Calculated properties

S2Se2VW in P3m1
functional: rVV10
cell volume: 117.9 Å³
number of formula units Z: 1

A-site-ordered perovskite Cu3O12PrRu4
functional: r2SCAN+U
cell volume: 420.4 Å³
number of formula units Z: 2
volume per atom: 10.51 Å³

C3SiZr2 in Cm
functional: PET-OMat-S (machine-learned potential)
cell volume: 148.6 Å³
number of formula units Z: 2

KNaCd2Bi2 in P4mm
functional: PET-MAD-S 1.6 (machine-learned potential)
cell volume (6 atoms): 188.5 Å³

Al3GaNbZr in R3m
functional: SCAN+rVV10
cell volume (hexagonal axes): 292.4 Å³
number of formula units Z: 3

LiAgBi2O6 in R3
functional: r2SCAN+D4
cell volume (hexagonal axes, Z = 3): 403.8 Å³

AlNZr2 in Pmmn
functional: r2SCAN
cell volume: 254.4 Å³
number of formula units Z: 4

Ba6O2SnZr in P4/mmm
functional: LDA
cell volume (Z = 1): 307.9 Å³

Ni3Sn in Pmmn
functional: r2SCAN
cell volume: 100.5 Å³
number of atoms in the cell: 8

Mo3Rh in Pm-3n
functional: r2SCAN
cell volume: 122.2 Å³
number of formula units Z: 2
volume per atom: 15.27 Å³

Cs2LiAlF6 in P-3m1
functional: LDA
cell volume: 151.4 Å³
number of formula units Z: 1

AsCdGaS in R3m
functional: HSE06+D3
cell volume (hexagonal axes, 12 atoms): 277.6 Å³
volume per atom: 23.13 Å³